{"compound": "Ce2Co3Si5", "space_group": "Ibam, no. 72", "method": "r²SCAN", "electrons per atom (filled shells, Si 3p)": 2.7, "band centre from the Fermi level (filled shells, Si 3p) [eV]": -3.66}
{"compound": "ordered AuAlSe0.5S1.5", "space_group": "C2, no. 5", "method": "r²SCAN", "volume [Å³ per atom]": 21.8}
{"compound": "Mo3C2", "space_group": "Cmcm, no. 63", "system": "in the Fe3C2 lattice", "method": "rev-vdW-DF2", "density of states within about 0.2 eV of the Fermi level [states/eV per atom]": 0.328}
{"compound": "CaTiO3", "space_group": "P21/c", "system": "at 600 K", "method": "r²SCAN", "frequency below which heat is carried (50%) [cm-1]": 72, "frequency below which heat is carried (90%) [cm-1]": 316}